DFT results

According to r2SCAN+U, NiCaP2O7 (P-1, no. 2) has a unit cell volume of 248.8 Å³ and a number of formula units Z of 2.
According to PBEsol, PdCo10Fe3 (P3m1, no. 156) has a cell volume V of 152.7 Å³ and a number of atoms in the cell of 14.
At the r2SCAN level, CsCl-type CuSc shows a volume of the unit cell (Z = 1) of 34.02 Å³ and a volume per atom of 17.01 Å³.
According to PBEsol, Ag3Cu2 (Fmmm) has a cell volume (20 atoms) of 291.2 Å³.
According to LDA, Mn3Ge (Pm-3n, no. 223) (remark: doubtful) has a volume of the unit cell of 87.11 Å³, a number of atoms in the cell of 8 and a volume per atom of 10.89 Å³.
At the rev-vdW-DF2 level, BeSiO2F2 (P-421m, no. 113) shows a unit cell volume (12 atoms) of 127.3 Å³.
According to PBEsol, IrCoBaGe2 (I-4m2, no. 119) has a conventional cell volume of 197.6 Å³ and a number of formula units Z of 2.
At the PET-MAD-S 1.6 (machine-learned potential) level, BeMgSe2 (P3m1, no. 156) shows a unit cell volume (Z = 1) of 86.58 Å³.